Simulation summary

crystal & space group & case & functional & remark & result & measured \\
\hline
tetragonal In3Au5Ag2Pt2 & P4/mmm & - & r2SCAN & - & density 15.05 g/cm^3; E_hull (compound itself excluded from the hull) 74 meV atom⁻¹; cohesive energy per atom 3.67 eV atom⁻¹; electronic DOS g(EF) 0.22 per eV per atom & - \\
orthorhombic GaSCl & Pmn21 & - & PBE & - & atomic volume 30.0 Å3/atom & - \\
cubic RhAg3 & Pm-3m & - & SCAN & - & N(E) within ~0.4 eV of EF 0.701 states/eV per atom; enthalpy of mixing ΔH_mix with respect to pure Fm-3m rhodium and Fm-3m silver 246.6 meV atom⁻¹ & - \\
trigonal Hf3KTe6 & P-31m & - & r2SCAN+rVV10 & - & shear modulus of elasticity 14 GPa; E-modulus 34 GPa & - \\
Hg2AsBr & Pmma & - & r2SCAN+rVV10 & - & density 7.61 g/cm^3; cohesive energy per atom 1.74 eV atom⁻¹ & - \\
monoclinic BiSbSe2Te & P2/m & two-dimensional crystal, 2L & LDA & - & cleavage energy Ecl 0.30 J m-2 & - \\
trigonal WTiC & P3m1 & - & r2SCAN & - & cell length a 2.997 Å; lattice parameter c 4.817 Å; density 10.80 g/cm^3; mean distance to the closest neighbouring atom 2.116 Å & - \\
cubic Co7FeMn4Si4 & P-43m & - & r2SCAN & - & density 7.66 g/cm^3; E_hull (compound itself excluded from the hull) 22 meV atom⁻¹; cohesive energy per atom 4.77 eV atom⁻¹; electronic DOS g(EF) 0.37 per eV per atom & - \\
monoclinic Sn2Hg3K2F12 & C2/m & gap: HSE06, wavelength: 589, thickness: 500 & r2SCAN & - & calculated EP at the smallest direct gap 2.63 eV & - \\
B2 ScAg & Pm-3m & - & rSCAN & - & N(E) within ~0.2 eV of EF 0.719 states/eV per atom; average vF 5.167 10⁵ m/s & - \\
orthorhombic Cr2Eu4N5H3 & Pmmm & - & r2SCAN & - & largest atomic magnetic moment 6.33 Bohr magnetons; magnetisation μ0M 2.08 T; absolute DOS spin polarization at EF 100 %; min(E_non-FM) − EFM 42 meV per magnetic atom & - \\
tetragonal Pd2SrGe2 & I4/mmm & - & PBEsol & - & B0 86 GPa & - \\
Au on Pd(100) at +2% strain, at 360 K and 0.2 ML/s & - & - & PBE hop and exchange barriers with kinetic Monte Carlo & - & fraction exchanged into the seed 0.2 % & - \\
CaV2O6 & C2/m & - & r2SCAN & - & atomic volume 14.2 Å3/atom & - \\
tetragonal Hg2Sr3 & P4/mbm & - & r2SCAN & - & E_form -0.48 eV atom⁻¹ & - \\
tetragonal RuMoCu2 & P4/mmm & - & PBEsol & - & density 10.41 g/cm^3; mean distance to the closest neighbouring atom 2.555 Å; cell length a 2.555 Å; lattice parameter c 7.917 Å; average Cu-site bond length (14 nearest neighbors) 2.778 Å & - \\
tetragonal AlBeCo & I4mm & - & r2SCAN & the magnetic order is undecided & largest atomic magnetic moment 0.47 Bohr magnetons; magnetisation μ0M 0.13 T; absolute DOS spin polarization at EF 47 %; min(E_non-FM) − EFM 1 meV per magnetic atom & - \\
trigonal AlInPAs & P3m1 & +0.5% biaxial strain parallel to (0001) & PBEsol & doubtful & ε(0) 12.6 & - \\
triclinic Na3N2H4Br & P-1 & - & HSE06+D3 & - & calculated smallest direct band-gap energy Eg,dir 3.74 eV; density 2.33 g/cm^3; E_hull (compound itself excluded from the hull) 21 meV atom⁻¹ & - \\
trigonal AlZn2Li & P-3m1 & - & r2SCAN & - & atomic volume 14.9 Å3/atom & - \\
monoclinic RbCsBr5Cl & P21/m & spin polarization neglected & r2SCAN+rVV10 & - & E_form -1.15 eV atom⁻¹ & - \\
TiPtSi & F-43m & - & PBE & - & E_form -0.92 eV atom⁻¹ & - \\
FeVO4·H2O & P-1 & - & r2SCAN+U & - & density 3.28 g/cm^3; E_hull (compound itself excluded from the hull) -12 meV atom⁻¹ & density 3.28 g/cm³ (schubnelite) \\
monoclinic AlBe4LiN4 & C2/m & - & HSE06 & - & calculated bandgap 5.54 eV & - \\
triclinic V3Fe4O12 & P1 & - & r2SCAN+U & - & density 4.74 g/cm^3 & - \\
monoclinic VSn3Sr4O12 & P21 & - & r2SCANh & - & calculated bandgap 2.28 eV & - \\
HfZrC2 & P4/mmm & - & LDA & doubtful: it includes the strain energy of another functional's geometry & ΔE_mix vs. Fm-3m ZrC and Fm-3m HfC 5.587 meV atom⁻¹ & - \\
tetragonal CuAgTl2Te2 & P4/nmm & - & r2SCAN+rVV10 & - & density 8.48 g/cm^3; E_hull (compound itself excluded from the hull) 45 meV atom⁻¹; cohesive energy per atom 3.02 eV atom⁻¹ & - \\
L10 CuAu & P4/mmm & - & r2SCAN & - & density 14.89 g/cm^3; E_hull (compound itself excluded from the hull) -8 meV atom⁻¹; cohesive energy per atom 3.71 eV atom⁻¹; electronic DOS g(EF) 0.28 per eV per atom & CuAu (tetra-auricupride, P4/mmm): density 15.03 g/cm³ \\
rhombohedral GeTe & - & - & HSE06@PBE & - & calculated bandgap 0.64 eV & optical gap 0.8 eV (crystalline, approximate absorption edge, probably Burstein-shifted above the true gap) \\
NaAuZn & Pnma & - & r2SCAN+rVV10 & - & hyperbolic bandwidth 0.00 eV; C* (CIE L*C*h) 1; L* value 85; a* 0.00; CIELAB yellow-blue coordinate b* -1; lowest plasma energy ħω_p over all polarisations 5.30 eV & - \\
monoclinic Mg2C2AsN3 & C2 & - & optB86b-vdW & - & E_form -0.18 eV atom⁻¹ & - \\